formula & space group & functional & remark & result \\
\hline
tetragonal Ti3 V1 W2 & P4/mmm, No. 123 & DFT (PBEsol) & not the ground state; doubtful & unit cell volume 91.40 Å³; number of formula units Z 1 \\
tetragonal Ca1 In4 Ti2 & I4/mmm, No. 139 & r2SCAN meta-GGA & - & unit cell volume 309.8 Å³; number of atoms in the cell 14 \\
Na3N & Pm-3m & r2SCAN meta-GGA & - & unit cell volume (Z = 1) 104.4 Å³ \\
tetragonal C1 Ge2 Hf3 Pt3 & I$\bar{4}$m2, No. 119 & r2SCAN meta-GGA & - & unit cell volume 330.0 Å³; number of formula units Z 2 \\
monoclinic Ca4 Se1 Sn2 Te7 & Pm, No. 6 & DFT (PBEsol) & - & unit cell volume 432.1 Å³; number of formula units Z 1 \\
γ-MoC & - & MS2 & - & unit cell volume (2 atoms) 20.62 Å³ \\
hexagonal La1 P1 Pd1 & P6$_{3}$/mmc, No. 194 & r2SCAN meta-GGA & - & unit cell volume (Z = 2) 126.8 Å³ \\
triclinic S6 Ta1 V1 & P$\bar{1}$, No. 2 & r2SCAN meta-GGA & - & unit cell volume (Z = 4) 607.7 Å³ \\
hexagonal Ba1 Cu1 Pt1 & P6$_{3}$/mmc, No. 194 & r2SCAN meta-GGA & - & unit cell volume (Z = 2) 147.7 Å³ \\
FeSi-type RuGe & - & DFT (PBE) & - & unit cell volume (8 atoms) 117.1 Å³; volume per atom 14.64 Å³ \\
monoclinic Co2 Ni2 Pd1 & C2/m, No. 12 & r2SCAN meta-GGA & - & unit cell volume (10 atoms) 116.3 Å³ \\
cubic N1 Ni3 Pt1 & Pm$\bar{3}$m, No. 221 & DFT (PBEsol) & - & unit cell volume 52.62 Å³; number of atoms in the cell 5 \\